SrIr2Sn2 [I4/mmm, tetragonal] by r²SCAN → mean interband ε2 from 800 to 2500 nm 19
PrOBr [P4/nmm] by r2SCAN+rVV10 → rms displacement along one axis at 298 K (Pr) 0.078 Å, rms displacement along one axis at 298 K (O) 0.085 Å, rms displacement along one axis at 298 K (Br) 0.103 Å
AuHg2GaTe4 [I-42m, tetragonal] by PBEsol (remark: without LO-TO splitting) → top optical phonon 188 cm-1
BaP3 [C2/m, monoclinic], Ge_P center, Wyckoff 4i, at 0.41 0 0.02 in direct coordinates by r2SCAN+rVV10 with HSE06 band edges → transition level above valence band (+1/0) 0.17 eV, transition level below conduction band (+1/0) 0.99 eV, transition level above valence band (0/-1) 0.48 eV, transition level below conduction band (0/-1) 0.69 eV
AgRhBr4 [C2/m, monoclinic] by r2SCAN+rVV10 → calculated band gap 0.4 eV
Zr2Ta3Fe [R-3m, rhombohedral] by r²SCAN → resistivity times mean free path along worst axis 24.9 ×10⁻¹⁶ Ω m²
YMnF5 [C2/c, monoclinic] by r2SCAN+U and HSE06 → highest polar longitudinal frequency 612 cm-1
La5Ge5Si2 [C2/m, monoclinic] by r²SCAN → states at the Fermi level per eV per atom of its element (La 5d) 0.51, states at the Fermi level per eV per atom of its element (La 4f) 0.094, states at the Fermi level per eV per atom of its element (Ge 4s) 0.031, states at the Fermi level per eV per atom of its element (Ge 4p) 0.27, states at the Fermi level per eV per atom of its element (Si 3p) 0.17
C6H5Cl3KNO5Ru [P-1] by r2SCAN with spin–orbit coupling → valence spin splitting 0.00 meV, valence spin splitting coefficient α 0.00 eV Å, conduction spin splitting 0.00 meV, conduction spin splitting coefficient α 0.00 eV Å
CoGeTe [Pbca, orthorhombic], V_Te center, growth conditions giving the lowest defect formation energy by r2SCAN with HSE06 band edges → formation energy with Fermi level at valence band top (charge +2) 2.71 eV, formation energy with Fermi level at valence band top (charge +1) 2.27 eV, formation energy with Fermi level at valence band top (charge 0) 2.56 eV, formation energy with Fermi level at valence band top (charge -1) 3.85 eV, formation energy with Fermi level at valence band top (charge -2) 4.69 eV
CaNiIn2O5 [Pbam, orthorhombic] by r2SCAN+U (remark: the magnetic order is undecided) → largest atomic moment 1.70 μB, magnetisation 0.00 T, lead of parallel spins over the best other order 0.0 meV per magnetic atom
CrNiRh6 [P4/mmm, tetragonal] by HSE06 → calculated band gap 0.0 eV